First-principles data

tetragonal SrMg2AuGa (I4mm)
functional: r2SCAN
unit-cell volume (Z = 2): 239.0 Å³
volume per atom: 23.90 Å³

Ag2Zn2Mo3O12 (P1)
functional: r2SCAN+U
cell volume V: 541.9 Å³
number of atoms in the cell: 38

orthorhombic TaWCr2P4 (Amm2)
functional: PET-OMat-S (machine-learned potential)
unit cell volume (16 atoms): 221.0 Å³
volume per atom: 13.81 Å³

ZrPdCu4 (F-43m)
functional: r2SCAN
unit cell volume (Z = 4): 323.2 Å³

tetragonal TaNbS8 (P422)
functional: PET-OMat-S (machine-learned potential)
unit cell volume: 186.4 Å³
number of formula units Z: 1
volume per atom: 18.64 Å³

cubic LaAlF6 (Fm-3m)
functional: rSCAN
volume of the conventional unit cell (Z = 4): 562.6 Å³

cubic HfAl12 (Fm-3m)
functional: PBEsol
conventional cell volume (52 atoms): 1264 Å³

rock-salt cadmium oxide
functional: revTPSS
conventional cell volume: 105.8 Å³
number of atoms in the cell: 8

cubic MgZn3O4 (P-43m)
functional: PBE
unit-cell volume (8 atoms): 98.63 Å³

cubic dinickel silicide (Fm-3m)
functional: r2SCAN
unit cell volume: 145.8 Å³
number of formula units Z: 4

Hf6NbC4N3 (R3m)
functional: PET-OMAD-S (machine-learned potential)
cell volume (hexagonal axes, 42 atoms): 493.6 Å³

KSnF3 (R3c)
functional: r2SCAN
unit cell volume (hexagonal axes): 591.9 Å³
number of atoms in the cell: 30

rhombohedral Ga3SbTe6 (R3m)
functional: r2SCAN+D3(BJ)
volume of the conventional unit cell (hexagonal axes, Z = 3): 845.9 Å³

hexagonal Gd2O2S (P-3m1)
functional: r2SCAN
unit-cell volume: 85.78 Å³
number of atoms in the cell: 5

tetragonal ZnGa6SnN8 (P-42m)
functional: PBEsol
volume of the unit cell: 190.2 Å³
number of atoms in the cell: 16

MgZnSi (F-43m)
functional: PET-OMat-S (machine-learned potential)
unit cell volume: 227.6 Å³
number of atoms in the cell: 12

rutile tin dioxide
functional: r2SCAN
conventional cell volume (6 atoms): 72.49 Å³

rhombohedral InGa2BSb4 (R3m)
functional: HSE06
unit cell volume (hexagonal axes, 24 atoms): 661.0 Å³

tetragonal Hf4Zr3C3N4 (I4mm)
functional: PET-MAD-S 1.6 (machine-learned potential)
cell volume V: 342.2 Å³
number of formula units Z: 2

cubic FeGe2TaO6 (Fm-3m)
functional: SevenNet-l3i5 (machine-learned potential)
unit cell volume: 488.2 Å³
number of formula units Z: 4

orthorhombic B2NP (Pmc21)
functional: WC
cell volume: 68.76 Å³
number of atoms in the cell: 8
volume per atom: 8.595 Å³

rhombohedral silicon carbide (R-3m)
functional: PBEsol
cell volume V (hexagonal axes, 12 atoms): 132.7 Å³

monoclinic thallium tungstate (C2)
functional: PBE
cell volume: 605.6 Å³
number of formula units Z: 4

rhombohedral NaBiZr2O6 (R3)
functional: PBEsol
volume of the unit cell (hexagonal axes): 405.0 Å³
number of atoms in the cell: 30

tetragonal MgTaPt2 (P4/mmm)
functional: r2SCAN
unit cell volume (Z = 1): 63.31 Å³

orthorhombic SmLaRh2Pt2 (Imm2)
functional: PET-OMat-S (machine-learned potential)
volume of the unit cell (12 atoms): 231.1 Å³
volume per atom: 19.26 Å³

trigonal RbCrS2O8 (P-3)
functional: MACE-MPA-0 (machine-learned potential)
unit cell volume (Z = 1): 177.4 Å³

monoclinic Li3B2Cl9 (C2)
functional: r2SCAN+rVV10
cell volume: 588.0 Å³
number of formula units Z: 2

orthorhombic Ag2MnSnSe4 (Pmn21)
functional: r2SCAN+rVV10
volume of the conventional unit cell (16 atoms): 424.6 Å³
volume per atom: 26.54 Å³

hexagonal Ni4GaAs3 (P-6m2)
functional: r2SCAN
unit cell volume (8 atoms): 111.6 Å³

Ti6AgIn (Amm2)
functional: r2SCAN
volume of the unit cell (16 atoms): 285.9 Å³
volume per atom: 17.87 Å³

W2ReSSe5 (Cm)
functional: r2SCAN+D3(BJ)
unit cell volume: 358.8 Å³
number of atoms in the cell: 18
volume per atom: 19.93 Å³